Simulation summary

r2SCAN+rVV10 gives Cd2SnAs4 (Pnma) an rms atomic displacement of cadmium per Cartesian direction at 0 K of 0.047 Å, an rms atomic displacement of tin per Cartesian direction at 0 K of 0.040 Å and an rms atomic displacement of arsenic per Cartesian direction at 0 K of 0.044 Å.
r2SCAN gives K3NaMo2O8 (C2/c) a K a-axis RMS displacement at 298 K of 0.177 Å, an rms displacement u_rms of K along [010] at T = 298 K of 0.156 Å, an rms displacement of K along c at 298 K of 0.136 Å, a Na a-axis RMS displacement at 298 K of 0.121 Å, an rms displacement u_rms of Na along [010] at T = 298 K of 0.126 Å and an rms displacement of Na along c at 298 K of 0.129 Å.
PBEsol gives Nb3Mo2 (I4/mmm) an enthalpy of formation of -0.12 eV/atom.
r2SCAN+rVV10 gives amorphous Ti19Te14.3O66.7 (remark: a learned potential made the glass) an amorphous limit of thermal conductivity (Cahill–Pohl) at room temperature of 0.84 W/mK, a high-temperature minimum thermal conductivity (Cahill model) of 0.92 W/mK, a v_L of 4.35 km s⁻¹ and a transverse acoustic velocity of 2.48 km s⁻¹.